At the DFT (r2SCAN) level, Mg2Ag7Sn2 (No. 12) shows an absorption cross section per unit volume of a small sphere in water from 400 to 700 nm of 15 μm²/μm³ and an absorption cross section per unit volume of a small sphere in water from 700 to 1350 nm of 4.0 μm²/μm³.
At the DFT (r2SCAN) level, Mn3Sn (No. 225) shows an absorption cross section per unit volume of a small sphere in water from 400 to 700 nm of 15 μm²/μm³ and an absorption cross section per unit volume of a small sphere in water from 700 to 1350 nm of 5.5 μm²/μm³.
According to DFT (r2SCAN), TiPd5Cu2 (No. 139) has an absorption cross section per unit volume of a small sphere in water from 400 to 700 nm of 10 μm²/μm³ and an absorption cross section per unit volume of a small sphere in water from 700 to 1350 nm of 2.6 μm²/μm³.
According to r2SCAN+rVV10, LaGeSb (No. 63) has an absorption cross section per unit volume of a small sphere in water from 400 to 700 nm of 15 μm²/μm³ and an absorption cross section per unit volume of a small sphere in water from 700 to 1350 nm of 5.6 μm²/μm³.
According to DFT (r2SCAN), Sr3AgAu2 (Cmmm) has an absorption cross section per unit volume of a small sphere in water from 400 to 700 nm of 35 μm²/μm³ and an absorption cross section per unit volume of a small sphere in water from 700 to 1350 nm of 13 μm²/μm³.
According to DFT (r2SCAN), MgMnRhCu (No. 119) has an absorption cross section per unit volume of a small sphere in water from 400 to 700 nm of 16 μm²/μm³ and an absorption cross section per unit volume of a small sphere in water from 700 to 1350 nm of 4.0 μm²/μm³.
At the DFT (r2SCAN) level, CeFeH5 (No. 71) shows an absorption cross section per unit volume of a small sphere in water from 400 to 700 nm of 13 μm²/μm³ and an absorption cross section per unit volume of a small sphere in water from 700 to 1350 nm of 7.8 μm²/μm³.
According to DFT (r2SCAN), BaGa4 (No. 139) has an absorption cross section per unit volume of a small sphere in water from 400 to 700 nm of 11 μm²/μm³ and an absorption cross section per unit volume of a small sphere in water from 700 to 1350 nm of 4.7 μm²/μm³.
At the DFT (r2SCAN) level, LuNi4Au (No. 216) shows an absorption cross section per unit volume of a small sphere in water from 400 to 700 nm of 20 μm²/μm³ and an absorption cross section per unit volume of a small sphere in water from 700 to 1350 nm of 3.6 μm²/μm³.
According to DFT (r2SCAN), Er2Au2Sn (No. 136) has an absorption cross section per unit volume of a small sphere in water from 400 to 700 nm of 16 μm²/μm³ and an absorption cross section per unit volume of a small sphere in water from 700 to 1350 nm of 3.8 μm²/μm³.
At the DFT (r2SCAN) level, NiIr2Zn8 (Immm) shows an absorption cross section per unit volume of a small sphere in water from 400 to 700 nm of 17 μm²/μm³ and an absorption cross section per unit volume of a small sphere in water from 700 to 1350 nm of 4.9 μm²/μm³.
At the DFT (r2SCAN) level, AgAu5In2 (Pbam) shows an absorption cross section per unit volume of a small sphere in water from 400 to 700 nm of 23 μm²/μm³ and an absorption cross section per unit volume of a small sphere in water from 700 to 1350 nm of 2.4 μm²/μm³.
According to DFT (r2SCAN), EuCuP (No. 194) has an absorption cross section per unit volume of a small sphere in water from 400 to 700 nm of 10 μm²/μm³ and an absorption cross section per unit volume of a small sphere in water from 700 to 1350 nm of 5.1 μm²/μm³.
At the DFT (r2SCAN) level, TiNb6V (No. 65) shows an absorption cross section per unit volume of a small sphere in water from 400 to 700 nm of 14 μm²/μm³ and an absorption cross section per unit volume of a small sphere in water from 700 to 1350 nm of 3.9 μm²/μm³.
According to r2SCAN+rVV10, Ag3TeS4 (No. 121) has an absorption cross section per unit volume of a small sphere in water from 400 to 700 nm of 14 μm²/μm³ and an absorption cross section per unit volume of a small sphere in water from 700 to 1350 nm of 3.2 μm²/μm³.
At the DFT (r2SCAN) level, CaMgInGa (No. 216) shows an absorption cross section per unit volume of a small sphere in water from 400 to 700 nm of 24 μm²/μm³ and an absorption cross section per unit volume of a small sphere in water from 700 to 1350 nm of 2.0 μm²/μm³.